CsKNpCl6 [P-31c] by r²SCAN+rVV10 shifted to the HSE06 gap → refractive index at long wavelengths 1.66, electronic permittivity 2.75, refractive index at 589 nm 1.68, birefringence at long wavelengths 0.015, birefringence at 589 nm 0.016, Abbe number 35
CrRhBr6 [C2] by r²SCAN+U+rVV10 shifted to the HSE06 gap → refractive index at long wavelengths 2.32, electronic permittivity 5.37, refractive index at 589 nm 2.50, birefringence at long wavelengths 0.136, birefringence at 589 nm 0.186, Abbe number 7.7
MgTi3V5O16 [P1] by r²SCAN+U shifted to the HSE06 gap → refractive index at long wavelengths 2.60, electronic permittivity 6.76, refractive index at 589 nm 1.81, birefringence at long wavelengths 0.273, birefringence at 589 nm 0.384, onset of direct absorption at 1 per μm 1.29 eV
PbYCuSe3 [Cmcm] by r²SCAN shifted to the HSE06 gap + SOC → refractive index at long wavelengths 3.14, electronic permittivity 9.86, refractive index at 589 nm 4.00, birefringence at long wavelengths 0.222, birefringence at 589 nm 0.390, onset of direct absorption at 1 per μm 1.95 eV
Ca2PaP3 [C2/m] by r²SCAN shifted to the HSE06 gap → refractive index at long wavelengths 3.24, electronic permittivity 10.5, refractive index at 589 nm 4.45, birefringence at long wavelengths 0.185, birefringence at 589 nm 0.647, onset of direct absorption at 1 per μm 1.79 eV
CsUNb2O8 [P-3m1] by r²SCAN+U shifted to the HSE06 gap → refractive index at long wavelengths 1.78, electronic permittivity 3.17, refractive index at 589 nm 1.82, birefringence at long wavelengths 0.066, birefringence at 589 nm 0.068, Abbe number 31
BiFePaO5 [C2/c] by r²SCAN+U shifted to the HSE06 gap → refractive index at long wavelengths 2.34, electronic permittivity 5.47, refractive index at 589 nm 2.48, birefringence at long wavelengths 0.229, birefringence at 589 nm 0.289, onset of direct absorption at 1 per μm 2.53 eV
Rb2LaCeSe4 [P2/m] by r²SCAN+rVV10 shifted to the HSE06 gap → refractive index at long wavelengths 2.06, electronic permittivity 4.26, refractive index at 589 nm 2.13, birefringence at long wavelengths 0.095, birefringence at 589 nm 0.112, Abbe number 22
ludwigite-type Cu2FeO2(BO3) by r²SCAN+U shifted to the HSE06 gap → refractive index at long wavelengths 2.12, electronic permittivity 4.48, refractive index at 589 nm 2.21, birefringence at long wavelengths 0.238, birefringence at 589 nm 0.294, Abbe number 14
K3OAt [Pm-3m] by r²SCAN+rVV10 shifted to the HSE06 gap → refractive index at long wavelengths 1.80, electronic permittivity 3.25, refractive index at 589 nm 1.92, onset of direct absorption at 1 per μm 1.95 eV, computed onset above band gap 0.04 eV, onset of direct absorption at 10 per μm 4.71 eV
SrTa2V2O11 [Cm] by r²SCAN shifted to the HSE06 gap → refractive index at long wavelengths 2.02, electronic permittivity 4.10, refractive index at 589 nm 2.09, birefringence at long wavelengths 0.008, birefringence at 589 nm 0.005, Abbe number 23
C8H5KO4 [Pca2_1] by r²SCAN+rVV10 shifted to the HSE06 gap → refractive index at long wavelengths 1.71, electronic permittivity 2.91, refractive index at 589 nm 1.74, birefringence at long wavelengths 0.207, birefringence at 589 nm 0.231, Abbe number 26
CaTmAgTe3 [P2_1/m] by r²SCAN+rVV10 shifted to the HSE06 gap → refractive index at long wavelengths 2.90, electronic permittivity 8.41, refractive index at 589 nm 3.34, birefringence at long wavelengths 0.065, birefringence at 589 nm 0.185, onset of direct absorption at 1 per μm 1.78 eV
Cs2SrBr2Cl2 [I4/mmm] by r²SCAN+rVV10 shifted to the HSE06 gap → refractive index at long wavelengths 1.63, electronic permittivity 2.66, refractive index at 589 nm 1.65, birefringence at long wavelengths 0.016, birefringence at 589 nm 0.017, Abbe number 40
Tl3PaS4 [Cmmm] by r²SCAN+rVV10 shifted to the HSE06 gap → refractive index at long wavelengths 2.75, electronic permittivity 7.57, refractive index at 589 nm 3.12, birefringence at long wavelengths 0.147, birefringence at 589 nm 0.256, onset of direct absorption at 1 per μm 2.03 eV
CsNaTlBr3 [P2_1/m] by r²SCAN+rVV10 shifted to the HSE06 gap → refractive index at long wavelengths 1.88, electronic permittivity 3.52, refractive index at 589 nm 1.94, birefringence at long wavelengths 0.070, birefringence at 589 nm 0.083, Abbe number 20
SrAgScS3 [P2_1/m] by r²SCAN shifted to the HSE06 gap → refractive index at long wavelengths 2.50, electronic permittivity 6.26, refractive index at 589 nm 2.71, birefringence at long wavelengths 0.063, birefringence at 589 nm 0.108, onset of direct absorption at 1 per μm 2.44 eV
C2H5ClN6PbS [P2_1/c] by r²SCAN+rVV10 shifted to the HSE06 gap → refractive index at long wavelengths 1.97, electronic permittivity 3.88, refractive index at 589 nm 2.03, birefringence at long wavelengths 0.112, birefringence at 589 nm 0.111, Abbe number 21
CsLiPaS3 [Cmcm] by r²SCAN+rVV10 shifted to the HSE06 gap → refractive index at long wavelengths 2.10, electronic permittivity 4.40, refractive index at 589 nm 2.19, birefringence at long wavelengths 0.153, birefringence at 589 nm 0.189, onset of direct absorption at 1 per μm 2.33 eV
NiCoV4O12 [P1] by r²SCAN+U shifted to the HSE06 gap → refractive index at long wavelengths 2.16, electronic permittivity 4.66, refractive index at 589 nm 2.27, birefringence at long wavelengths 0.150, birefringence at 589 nm 0.169, Abbe number 14
ordered Rb2Sn0.5Si0.5S3 [Cm] by r²SCAN+rVV10 shifted to the HSE06 gap → refractive index at long wavelengths 1.93, electronic permittivity 3.73, refractive index at 589 nm 1.99, birefringence at long wavelengths 0.109, birefringence at 589 nm 0.130, Abbe number 20
CsIn2Br3 [Pmc2_1] by r²SCAN+rVV10 shifted to the HSE06 gap → refractive index at long wavelengths 2.28, electronic permittivity 5.19, refractive index at 589 nm 2.55, birefringence at long wavelengths 0.160, birefringence at 589 nm 0.329, onset of direct absorption at 1 per μm 2.33 eV
LiTaRuSi [F-43m] by r²SCAN shifted to the HSE06 gap → refractive index at long wavelengths 4.20, electronic permittivity 17.7, refractive index at 589 nm 5.43, onset of direct absorption at 1 per μm 2.25 eV, computed onset above band gap 1.12 eV, onset of direct absorption at 10 per μm 2.27 eV
ordered ZnSnSb1.5P0.5 [C2] by r²SCAN+rVV10 shifted to the HSE06 gap → refractive index at long wavelengths 3.81, electronic permittivity 14.5, refractive index at 589 nm 4.24, birefringence at long wavelengths 0.320, birefringence at 589 nm 0.642, onset of direct absorption at 1 per μm 0.77 eV
TlCaSeCl [R3m] by r²SCAN+rVV10 shifted to the HSE06 gap → refractive index at long wavelengths 2.26, electronic permittivity 5.10, refractive index at 589 nm 2.39, birefringence at long wavelengths 0.009, birefringence at 589 nm 0.002, Abbe number 12
niobium oxide triiodide [C2] by r²SCAN+rVV10 shifted to the HSE06 gap → refractive index at long wavelengths 2.68, electronic permittivity 7.17, refractive index at 589 nm 3.66, birefringence at long wavelengths 0.435, birefringence at 589 nm 1.446, onset of direct absorption at 1 per μm 1.89 eV
Rb3Ag(PO4)2 [P-1] by r²SCAN shifted to the HSE06 gap → refractive index at long wavelengths 1.89, electronic permittivity 3.58, refractive index at 589 nm 2.37, birefringence at long wavelengths 0.590, birefringence at 589 nm 1.393, onset of direct absorption at 1 per μm 2.26 eV
MgInF5 [C2/c] by r²SCAN shifted to the HSE06 gap → refractive index at long wavelengths 1.43, electronic permittivity 2.05, refractive index at 589 nm 1.44, birefringence at long wavelengths 0.006, birefringence at 589 nm 0.007, Abbe number 89
Bi3(Se2O5)(SeO3)3F [P2_1] by r²SCAN shifted to the HSE06 gap → refractive index at long wavelengths 1.97, electronic permittivity 3.90, refractive index at 589 nm 2.03, birefringence at long wavelengths 0.038, birefringence at 589 nm 0.042, Abbe number 27
K2H(BH4) [Imm2] by r²SCAN shifted to the HSE06 gap → refractive index at long wavelengths 1.59, electronic permittivity 2.53, refractive index at 589 nm 1.62, birefringence at long wavelengths 0.006, birefringence at 589 nm 0.010, Abbe number 26
Ni5(SeO3)4Cl2 [P-1] by r²SCAN+U shifted to the HSE06 gap → refractive index at long wavelengths 1.90, electronic permittivity 3.59, refractive index at 589 nm 1.94, birefringence at long wavelengths 0.059, birefringence at 589 nm 0.064, Abbe number 31
C32H28MnO10 [P-1] by r²SCAN+rVV10 shifted to the HSE06 gap → refractive index at long wavelengths 1.81, electronic permittivity 3.27, refractive index at 589 nm 1.89, birefringence at long wavelengths 0.277, birefringence at 589 nm 0.348, onset of direct absorption at 1 per μm 3.03 eV